Compound & Symmetry & Case & Theory & Remark & Formation energy E_f [eV] \\
\hline
Mg₂Ga₅ & #139 & neutral gallium on the magnesium site, 28-atom cell, Mg-rich & r²SCAN & - & 1.19 \\
Sr₂Zn₂Sb₂O & #194 & neutral oxygen vacancy defect, 42-atom cell, from the pure elements & r2SCAN+D3(BJ) & - & 4.14 \\
V₂MoMn & #123 & neutral vanadium on the manganese site, 32-atom cell, from the pure elements & r²SCAN & - & -0.09 \\
CsCrTe₂ & #160 & neutral chromium vacancy defect, 28-atom cell, from the pure elements & r²SCAN & - & 3.20 \\
Al8PAs7 & R3 & neutral Al vacancy (site 2 of 4), 64-atom cell, from the pure elements & r²SCAN & - & 3.36 \\
Nb2Pt9Au & P4/mmm & neutral H interstitial, 24-atom cell, from the pure elements & PET-MAD-S 1.6 (machine-learned potential) & - & 0.78 \\
Sb4SeTe5 & Cm & neutral Te vacancy (site 1 of 5), 30-atom cell, from the pure elements & PET-OMAD-S+D3(BJ) (machine-learned potential) & - & 1.40 \\
LiBa3Ru2O9 & P-3m1 & neutral O vacancy (next to 1 Ru), 30-atom cell, from the pure elements & HSE & doubtful: it includes the strain energy of another functional's geometry & 1.59 \\
Ta₂NiSe₇ & #12 & neutral nickel vacancy defect, Ni-rich & r2SCAN+rVV10 & - & 1.91 \\
Ge₆S₃SeTe₂ & #1 & neutral selenium on the tellurium site (site 1 of 2), 24-atom cell, from the pure elements & GGA-PBEsol & - & -0.38 \\
ordered In₀.₂₅Ga₀.₅Al₀.₂₅P & #156 & neutral phosphorus on the aluminum site, 32-atom cell, from the pure elements & r²SCAN & - & 3.24 \\
HfSn2SiO8 & Immm & neutral Hf-on-Sn antisite, 24-atom cell, from the pure elements & GGA-PBEsol & - & -5.42 \\
Ba₂Si₃O₈ & #4 & neutral barium vacancy defect, site 2a at 0.08 0.95 0.61, Ba-rich & r²SCAN & - & 11.05 \\
ScRhIn₅ & #123 & neutral indium on the scandium site, 28-atom cell, from the pure elements & GGA-PBEsol & - & 2.50 \\
Mg₂Cd₃ZnSe₆ & #8 & neutral magnesium vacancy defect (site 1 of 2), 36-atom cell, from the pure elements & DFT-LDA & doubtful: it includes the strain energy of another functional's geometry & 5.08 \\
Si₃Ge₂Sn & #6 & neutral tin vacancy defect (next to 1 Ge and 3 Si), 24-atom cell, from the pure elements & GGA-PBEsol & - & 1.34 \\
LaAuOS & #67 & neutral lanthanum vacancy defect, 32-atom cell, from the pure elements & GGA-PBEsol & - & 9.89 \\
Cr₂As & #129 & neutral chromium vacancy defect, site 2a at 0.75 0.25 0, Cr-rich & r²SCAN & - & 0.21 \\
Mn & Cmcm & neutral Mn vacancy (11-fold site), 24-atom cell, from the pure elements & DFT-LDA & doubtful: it includes the strain energy of another functional's geometry & 2.68 \\
In₂AlAsSb₂ & #6 & neutral antimony on the indium site (site 4 of 4), 24-atom cell, from the pure elements & GGA-PBEsol & - & 1.30 \\
Li2YScSe4 & P2/m & neutral Y-on-Li antisite (site 2 of 2), 32-atom cell, from the pure elements & GGA-PBEsol & - & -0.89 \\
IrPt₂CuAl₈ & #21 & neutral copper on the aluminum site (next to 11 Al, 2 Cu and 2 Pt), 36-atom cell, from the pure elements & HSE & doubtful: it includes the strain energy of another functional's geometry & 0.48 \\
Hf₂ZrS₄Se₂ & #164 & neutral zirconium self-interstitial, 36-atom cell, from the pure elements & rev-vdW-DF2 & doubtful & -1.97 \\
Tl2PbZrS4 & C2/c & neutral Zr-on-Pb antisite, 32-atom cell, from the pure elements & HSE & doubtful: it includes the strain energy of another functional's geometry & -1.09 \\